We ran r2SCAN on La2CdIn5 (I4/mmm) and found that its number of electrons in occupied 5d states per La atom is 2.6, its La 5d-band center vs. E_F (occupied states) is -1.93 eV, its number of electrons in occupied 4f states per La atom is 0.1, its La 4f-band center vs. E_F (occupied states) is -1.33 eV, its number of electrons in occupied 4d states per Cd atom is 9.9 and its Cd 4d-band center vs. E_F (occupied states) is -9.00 eV.